First-principles data

At the rVV10 level, a neutral interstitial Cu atom in ZrBr₂I₂ (#2) (supercell of 30 atoms) (remark: doubtful: it relaxed to a cell whose proportions differ from the given one's by over 8%) shows a cell spin magnetic moment of 1 μ_B and a maximum local spin moment of 0.260 μ_B.
According to HSE06 + SOC, electrons in Cu2Ga2Te3Se (C2) has a maximum PF/τ at 300 K of 5.9 ×10¹⁰ W/(m K² s), a maximum PF/τ at 600 K of 24 ×10¹⁰ W/(m K² s) and a maximum PF/τ at 900 K of 44 ×10¹⁰ W/(m K² s).
At the r2SCAN level, Nb₅Ru₄Si₄ (#87) shows a heat of formation of -0.6 eV atom⁻¹.
At the r2SCAN level, Ni₂Si (#63) (remark: metallic, and in good metals electrons carry most of the heat) shows a B/G of 4.36, a longitudinal sound velocity of 6.18 km s⁻¹, a transverse wave speed c_T of 2.59 km s⁻¹, an average sound velocity of 2.93 km s⁻¹, a Debye temperature (Θ_D) of 397 K and a minimum lattice thermal conductivity κ_min of 1.3 W/m-K.
At the HSE06 level, Si on O's site in amorphous SiO2 (mean over sites) (remark: this method failed its lab check; a learned potential made the glass; HSE06 spreads holes too much in silica) shows a U_eff (q = +1) of 0.85 eV, a U_eff (q = 0) of 2.43 eV and a U_eff (q = -1) of 0.96 eV.
At the r2SCAN level, substitutional Ge complexed with substitutional Sn in cubic diamond (C) (remark: Ge_C–Sn_C(+2) may not be converged; Ge_C–Sn_C(+1) may not be converged) shows a (2+/+) defect level above the top of the valence band of -0.02 eV.
According to PET-OMat-S (machine-learned potential), NbMo₄Si (#38) (under uniaxial strain of -1% in the [001] direction) has a volume of 16 Å^3/atom.
At the r²SCAN+rVV10 level, FrAt (#221) shows a calculated density of 6.88 g/cm³ and a formation energy with respect to competing phases of -290 meV per atom.
At the r²SCAN+rVV10 level, In₆SnBi₄ (#187) shows a width of the photon-energy range with hyperbolic dispersion of 0.00 eV and a ⟨ε_2^inter⟩ (800–2500 nm) of 103.
According to Boltzmann equation in PET-MAD, on a structure that the potential relaxed and DFT didn't, with Zn's mass set to 24.3, Mg₂ZnO₃ (#71) (temperature: 300, mass of: Zn, mass: 24.3) has an off-diagonal share of the phonon thermal conductivity at 300 K (BTE, machine-learned force field, mass of one atomic species changed) of 3.00 %, a Γ_4ph/Γ_total of heat-carrying modes (300 K, MLIP-based BTE, modified mass for one element) of 10.0 %, a phonon MFP at 50% κ_L accumulation at 300 K from the MLIP-based BTE with the atomic mass of one element modified of 31.4 nm, a phonon BTE thermal conductivity in the a direction at 300 K from an ML potential with a modified mass for one atomic species of 29.39 W/m-K, a κ_ph,b (300 K, BTE with an ML potential, modified mass for one atomic species) of 25.89 W/m-K and a MLIP-based κ_ph parallel to c at 300 K from the Peierls–Boltzmann equation, with one element assigned a different atomic mass of 26.46 W/m-K.
According to PBEsol, CaZn₂WAs₄ (#121) has a lowest ω_opt(Γ) (< 0 if imaginary) of 15.54 cm^-1.
According to r²SCAN+rVV10, PdSiSe3 (C2/m) has a stiffness matrix element C46 of 2.9 GPa.
According to r²SCAN+rVV10 with HSE06 band edges, a Se substitutional on Cl in C₇H₆Cl₂N₄ (#14) (defect on 4e at 0.39, 0.1, 0.78, at the chemical potentials of the phases the host would decompose to) has a formation energy (E_F = E_g/2) of 3.00 eV.
According to r2SCAN, Bi3CuO6 (P2/m) has a ∂E_g/∂p of 14.2 meV/GPa, a theoretical hydrostatic deformation potential of the gap (dE_g/dlnV) of -1.24 eV, a theoretical V(∂E_g^dir/∂V) of -0.13 eV and a bulk modulus under hydrostatic loading of 87.3 GPa.
At the HSE06+D3(BJ) level, NbMoSe4 (Pm) shows a DOS within ~0.2 eV of E_F of 0.342 states/eV per atom.
At the r2SCAN level, langbeinite-type K₂Zn₂Be₃F₁₂ shows an energy offset between the first and second valence bands of 0.00 eV.
At the r²SCAN+rVV10 level, Ba₂TiAs₂ (#72) shows a Ba 5d projected DOS at the Fermi level (states/eV per Ba atom) of 0.61, a Ti 3d projected DOS at the Fermi level (states/eV per Ti atom) of 1.29, an As 4s projected DOS at the Fermi level (states/eV per As atom) of 0.003 and an As 4p projected DOS at the Fermi level (states/eV per As atom) of 0.092.
According to r²SCAN + SOC, Ba₂Ce₃S₈ (#12) has a hole-band spin splitting of 0.00 meV, a valence-band spin-splitting coefficient α of 0.00 eV Å, a conduction-band spin splitting of 0.00 meV and a linear spin-splitting coefficient of the conduction band of 0.00 eV Å.
At the r2SCAN level, Zn₂PtO₄ (#74) shows a specific isochoric heat capacity c_v at T = 298 K of 0.343 J/(g K).
At the AM05 level, NiAu (#129) shows a total magnetic moment per atom of 0.2 Bohr magnetons per atom.
According to HISS, AlGe₂Sb (#122) (remark: doubtful) has a conduction-band effective mass of 0.29 m_e.
According to r2SCAN, Na₂AgRhF₈ (#65) has an electron density-of-states effective mass of 18 m_e, a conduction band effective density of states N_c at 300 K of 2e+21 per cm³, an energy of the next same-spin conduction band above the lowest conduction band of 0.68 eV, an effective hole mass of 5.2 m_e, a density of states effective mass of holes of 6.8 m_e and a valence band effective density of states N_v at 300 K of 4.5e+20 per cm³.
According to DD-RSH-CAM, a Te-on-Zn antisite defect in ordered ZnTe₀.₅Se₀.₅ (#8) (Wyckoff position 2a (0.24, 0, 0.75)) has a (2+/+) defect level above the top of the valence band of 0.37 eV, a (2+/+) defect level below the bottom of the conduction band of 2.22 eV, a (+/0) defect level above the top of the valence band of 0.91 eV, a (+/0) defect level below the bottom of the conduction band of 1.68 eV, a (0/−) defect level above the top of the valence band of 1.80 eV and a (0/−) defect level below the bottom of the conduction band of 0.79 eV.
According to r2SCAN, BaLaB12 (Fm-3m) has a theoretical band gap of 0.0 eV.